DFT results

AlInN2 (100) [wurtzite (11-20)]/hexagonal GaN (11-20) heterointerface, lattice match 2; r²SCAN+rVV10 with HSE06 band edges; VBO (AlInN2 − GaN) -0.0652 eV; CBO (AlInN2 − GaN) -0.750 eV
Li2PdO2 (001)/BaTe (100) heterointerface; r²SCAN+rVV10 with HSE06 band edges; VBO (Li2PdO2 − BaTe) -1.17 eV; CBO (Li2PdO2 − BaTe) 0.0315 eV
monoclinic ZrO2 (110)/Lu2Si2O7 (110) heterointerface; r²SCAN+rVV10 with HSE06 band edges; VBO (ZrO2 − Lu2Si2O7) 0.47 eV; CBO (ZrO2 − Lu2Si2O7) -1.05 eV
P63mc ZnO(11-20) on F-43m ZnS(100); r²SCAN+rVV10 (remark: this method missed its lab check); VBO (ZnO − ZnS) 0.00 eV; CBO (ZnO − ZnS) -1.50 eV [measured: the interface of ZnS with ZnO: valence band offset = 1.7 eV (ZnS's edge is the higher, film, 298 K, UPS), conduction band offset = 2.15 eV (ZnS's edge is the higher, film, derived from measured valence band offset and bandgap difference, UPS plus bandgaps)]
Ag2SO4 (011)/SiGe (110) heterointerface; r²SCAN+rVV10 with HSE06 band edges; VBO (Ag2SO4 − SiGe) -2.99 eV; CBO (Ag2SO4 − SiGe) -0.836 eV
cubic HfO2 (111)/MgSiAs2 (100) heterointerface; r²SCAN+rVV10 with HSE06 band edges; VBO (HfO2 − MgSiAs2) -4.02 eV; CBO (HfO2 − MgSiAs2) -0.340 eV
c-BN (110)/B6O (01-12) heterointerface; r²SCAN+rVV10 with HSE06 band edges; VBO (BN − B6O) -2.47 eV; CBO (BN − B6O) 0.521 eV
SrS (100)/cubic CdSe (110) heterointerface, lattice match 2; r²SCAN+rVV10 with HSE06 band edges; VBO (SrS − CdSe) -0.910 eV; CBO (SrS − CdSe) 1.12 eV
P-3m1 Ge2Sb2Te5(0001) on I4/mmm Bi2O2Se(103); r²SCAN+rVV10 with HSE06 band edges; VBO (Ge2Sb2Te5 − Bi2O2Se) 0.65 eV
ZnTe (110)/GaS (0001) heterointerface; r²SCAN+rVV10 with HSE06 band edges; VBO (ZnTe − GaS) 0.71 eV; CBO (ZnTe − GaS) 0.47 eV
SrF2 (111)/rhombohedral Al2O3 (01-12) heterointerface, lattice match 2; r²SCAN+rVV10 with HSE06 band edges; VBO (SrF2 − Al2O3) -2.82 eV; CBO (SrF2 − Al2O3) -1.94 eV
P3221 SiO2(01-11) on Fd-3m C(110); r²SCAN+rVV10 with HSE06 band edges; VBO (SiO2 − C) -2.70 eV
SnO2 (110)/hexagonal CdS (10-10) heterointerface; r²SCAN+rVV10 with HSE06 band edges; VBO (SnO2 − CdS) -1.53 eV; CBO (SnO2 − CdS) -0.867 eV
rhombohedral Ga2O3 (01-12)/Ba4As2O (001) heterointerface; r²SCAN+rVV10 with HSE06 band edges; VBO (Ga2O3 − Ba4As2O) -2.73 eV; CBO (Ga2O3 − Ba4As2O) 0.770 eV
Y2SiO5 (20-1)/Y2GeO5 (20-1) heterointerface; r²SCAN+rVV10 with HSE06 band edges; VBO (Y2SiO5 − Y2GeO5) -0.151 eV; CBO (Y2SiO5 − Y2GeO5) 0.547 eV
Fd-3m Si(100) on Pm-3m BaSnO3(100); r²SCAN+rVV10 with HSE06 band edges; VBO (Si − BaSnO3) 2.79 eV; CBO (Si − BaSnO3) 1.32 eV